First-principles data

## FePt in Pm-3m, #221
GGA-PBEsol results
remark: not the ground state
volume of the conventional unit cell (Z = 1): 27.53 Å³
volume per atom: 13.76 Å³

## InNY2 in C2/m, #12
GGA-PBEsol results
unit cell volume: 164.1 Å³
number of atoms in the cell: 8

## Ce2H3Sb in P-3m1, #164
r²SCAN results
unit cell volume (Z = 1): 106.3 Å³

## PtTa2Zr2 in I4/mmm, #139
r²SCAN results
cell volume: 190.1 Å³
number of atoms in the cell: 10

## Ag2F8Fe in P-3m1, #164
r²SCAN+U results
conventional cell volume: 149.3 Å³
number of atoms in the cell: 11

## Co3ScTi2 in P4/mmm, #123
r²SCAN results
unit cell volume (6 atoms): 84.34 Å³
volume per atom: 14.06 Å³

## ClH2Y in P6/mmm, #191
r²SCAN results
volume of the conventional unit cell (4 atoms): 67.02 Å³
volume per atom: 16.75 Å³

## PbPdS2 in Imma, #74
SevenNet-0 (machine-learned potential) results
remark: doubtful: it relaxed to a cell whose proportions differ from the given one's by over 8%
cell volume (Z = 4): 376.9 Å³